Calculated properties

Ni(NO3)2·4H2O (space group P-1) was studied in r2SCAN+U+rVV10, where its V/N equals 8.5 A^3/atom.
Within r2SCAN+rVV10, Ce4B4At5 (space group C2/m) is found to have a V/N of 32.0 A^3/atom.
Within AM05, half-Heusler BiCoZr (ε_[110] = +1%, uniaxial) is found to have a V/N of 19.3 A^3/atom.
Within r2SCAN, GaIrRhMg (space group F-43m) is found to have a V/N of 14.0 A^3/atom.
Within r2SCAN, InAsO3 (space group Pnma) is found to have a V/N of 12.5 A^3/atom.
Sr3Mg4Y (space group P4/mmm) was studied in HSE06, where its V/N equals 34.7 A^3/atom.
Within MACE-MPA-0 (machine-learned potential), Ag2TeI4 (space group I4/m) (-0.8% biaxial strain parallel to (100)) is found to have a V/N of 39.7 A^3/atom.
Within r2SCAN, Ni15PdGe4 (space group P4/mmm) is found to have a V/N of 11.2 A^3/atom.